DFT results

1. FeNiIr4Ga2 in #123: DFT (r2SCAN) absorption of a small sphere in water (400 to 700 nm) 10 μm²/μm³, absorption of a small sphere in water (700 to 1350 nm) 3.5 μm²/μm³